Simulation summary

ScInTa2O8 (P2) | r²SCAN (remark: doubtful) | directionally averaged hole effective mass (harmonic mean): 2.707 m0
C26H8F4N4S2 (P21/c) | r²SCAN+D3(BJ) | directionally averaged hole effective mass (harmonic mean): 3.061 m0
Al2SnO5 (Pnnm) | PBEsol | directionally averaged hole effective mass (harmonic mean): 2.302 m0
W2SeSTe2 (P1) | SOGGA | directionally averaged hole effective mass (harmonic mean): 1.182 m0
C6H10Cl4N4Pt (P-1), at 1 GPa | MS0 (remark: doubtful) | directionally averaged hole effective mass (harmonic mean): 4.671 m0
KLiMg3O4 (Cm) | BEEF-vdW | directionally averaged hole effective mass (harmonic mean): 3.491 m0
K2AgAuTe2 (C2/m) | PBEsol | directionally averaged hole effective mass (harmonic mean): 0.587 m0
SrP4 (P21/c) | OFR2 | directionally averaged hole effective mass (harmonic mean): 0.475 m0
CsRbLiBi (P21/m) | r²SCAN (remark: doubtful) | directionally averaged hole effective mass (harmonic mean): 2.223 m0
face-centered cubic Ar, +1.6% biaxial strain in the (111) plane, other dimensions held | SCAN+rVV10 (remark: doubtful) | directionally averaged hole effective mass (harmonic mean): 2.414 m0